| formula | space group | method | result |
|---|---|---|---|
| Co₃Fe | Pmm2, no. 25 | PBE | unit-cell volume 44.36 Å³; number of formula units Z 1 |
| Ge₂Ni₂Sr | Fmmm, no. 69 | HSE06 | cell volume V 358.0 Å³; number of atoms in the cell 20; volume per atom 17.90 Å³ |